CaSn2S3 (P-3m1), at 4.5 GPa
functional: GGA-PBEsol
median optical transition energy: 3.093 eV

Pd2PtZn2O8 (C2/m)
functional: TASK
median optical transition energy: 4.374 eV

Ca2AgCuS2F2 (P-4m2), constrained to the Sr2AgCuS2F2 lattice
functional: r²SCAN
median optical transition energy: 5.839 eV

KAsF4 (C2)
functional: HSE06+BSE
median optical transition energy: 9.230 eV

CsRbK2Cl4 (P2/m)
functional: rSCAN
median optical transition energy: 11.13 eV

Ba3ZnO4 (Amm2)
functional: mBJ
median optical transition energy: 9.515 eV

NaYSSe (R3m), +4.5% [0001]/[1-100] shear strain
functional: mBJ
median optical transition energy: 6.470 eV

CuGaO2 (Pna21), -0.8% uniaxial strain along [001]
functional: r²SCAN
median optical transition energy: 4.554 eV
energy relative to the unstrained structure: 0.246 meV atom⁻¹
σ (uniaxial, tension positive): -0.980 GPa

InGa3PSb3 (Amm2), -1.5% biaxial strain in the (100) plane
functional: r²SCAN
median optical transition energy: 3.559 eV
energy relative to the unstrained structure: 5.029 meV atom⁻¹
avg. in-plane stress (+ = tension): -1.885 GPa

SrSbO3 (C2/m)
functional: r²SCAN
median optical transition energy: 6.273 eV

Cd2Zn2SeTe3 (P-4m2)
functional: G0W0+BSE
median optical transition energy: 4.524 eV

Sr4GeSeBr2 (P2/m), on the lattice of Sr4GeSeI2
functional: r²SCAN
median optical transition energy: 3.138 eV